Calculated properties

RhVO<sub>4</sub> (Cmcm), element: Li by r2SCAN+U => calculated energy gap E<sub>g</sub> of the lithium-filled host 0.69 eV
CoGeF<sub>8</sub> (P2<sub>1</sub>/c) by r2SCAN+U => calculated energy gap E<sub>g</sub> of the lithium-filled host 3.78 eV